Computed values

compound  space group  method  remark  result
LiCl(100) [Fm-3m] deposited on Nd₂O₃(01-11) [P-3m1]  -  r2SCAN+rVV10  -  work of separation 0.782 J/m²; shortest distance across 1.85 Å; interface dipole 0.0149 eV
CsTl₂SF  P2₁/m  r2SCAN+rVV10  -  energy of formation -1.4 eV/atom
SrNi₄SbAs₂  P4/mmm  r²SCAN  -  reflectance (450 nm) 39 %; reflectance (550 nm) 49 %; reflectance (633 nm) 59 %; reflectance (650 nm) 60 %
scandium(III) selenide (Sc₂Se₃)  C2/m  LDA  -  lowest optical phonon at the zone centre (negative if imaginary) 61.35 cm⁻¹
Mg3Nb2O8  Cmce  r²SCAN  -  static permittivity 8
YCu₄Ga₆ intermetallic  P-6m2  LDA  -  density of states within about 0.4 eV of the Fermi level 0.328 states/eV per atom
Sr2MgTeO6  C2/m  HSE06+BSE  -  binding energy of the lowest direct exciton 0.746 eV; refractive index at 589 nm with excitons 1.926
a-B₀.₆Si₀.₄Ox  -  r2SCAN+rVV10  a learned potential made the glass  density 2.012 g/cm³; Young's modulus 32.492 GPa; mean coordination of the cations 3.391; mean bond length 1.485 Å; formation energy -2.709 eV/atom